DFT results

r²SCAN with HSE06 band edges gives K$_{Ba}$ in barium zirconium nitride (BaZrN$_{2}$) (space group P4/nmm, #129) (defect formation energy minimized over growth conditions) a formation energy (E$_{F}$ = E$_{g}$/2) of 1.04 eV.

DFT (r2SCAN) predicts that lanthanum cobalt nickel oxide (La$_{2}$CoNiO$_{6}$) (space group R$\bar{3}$, #148) (under +3.6% shear between [11$\bar{2}$0] and [1$\bar{1}$00]) has a minimum optical phonon frequency ω$_{min}$ at the Γ point (imaginary modes negative) of 63.58 cm-1.

r²SCAN+rVV10 with HSE06 band edges predicts that InGaN$_{2}$(110) [wurtzite (10-10)] on La$_{2}$Pd$_{2}$O$_{5}$(100) has a barrier height for holes going from InGaN$_{2}$ to La$_{2}$Pd$_{2}$O$_{5}$ of 0.61 eV and a barrier height for electrons going from La$_{2}$Pd$_{2}$O$_{5}$ to InGaN$_{2}$ of -0.66 eV.

DFT (r2SCAN) gives strontium copper phosphide (Sr$_{2}$CuP$_{2}$) (space group C2/m, #12) a R at λ = 450 nm of 36 %, a R at λ = 550 nm of 37 %, a R at λ = 633 nm of 36 % and a R at λ = 650 nm of 37 %.

DFT (PBEsol) gives BaNiO3 (space group #186) (+3% uniaxial strain along [11-20]) (remark: doubtful) a ⟨ε$_{∞}$⟩ of 6.254 and a directionally averaged long-wavelength refractive index of 2.501.

r²SCAN+rVV10 with HSE06 band edges gives a TiC(100)/AgInS$_{2}$(101) stack (remark: this method failed a lab check: a barrier's change between two metals on one substrate) an n-type Schottky barrier of 0.55 eV and a p-type Schottky barrier of 0.90 eV.

SevenNet-0 (machine-learned potential) predicts that V$_{Co}$ (q = 0) in lanthanum iridium cobalt silicide (LaIrCoSi$_{2}$) (space group I$\bar{4}$m2, #119) (pure-element reservoirs, 25-atom supercell) has an energy of formation of 0.9 eV.

DFT (r2SCAN) gives the Zr-Ni-Zn compound Zr$_{2}$Ni$_{9}$Zn (space group P4/mmm, #123) an elastic tensor component C$_{11}$ of 273 GPa, an elastic tensor component C$_{12}$ of 139 GPa, an elastic tensor component C$_{13}$ of 153 GPa, an elastic tensor component C$_{33}$ of 254 GPa, an elastic tensor component C$_{44}$ of 111 GPa and an elastic tensor component C$_{66}$ of 103 GPa.

DFT (r2SCAN) predicts that chromium vanadium sulfide (Cr$_{2}$VS$_{4}$) (space group Pbam, #55) has a ρλ along the worst axis of 109 ×10⁻¹⁶ Ω m².

DFT (r2SCAN) predicts that the Cr-Ni-Ir compound Cr$_{2}$NiIr (space group Pmm2, #25) has an absolute value of the spin moment μ$_{S}$ at the Cr site (SOC included) of 2.63 μ_B.

DFT (r2SCAN) gives barium lead osmium oxide (Ba$_{2}$PbOsO$_{6}$) (space group P$\bar{1}$, #2) a formation enthalpy of -2.0 eV per atom.

RS-DDH predicts that Ca$_{La}$ in barium lanthanum tantalum oxide (Ba$_{2}$LaTaO$_{6}$) (space group R$\bar{3}$, #148) (1 in every 4 substituted) has a calculated largest energy gap near the Fermi level of 4.750 eV, a calculated HOMO-LUMO energy gap ΔE$_{HL}$ of 0.781 eV, a net magnetic moment of the simulation cell (spin only) of 1 μ_B and a largest atomic spin magnetic moment of 0.160 μ_B.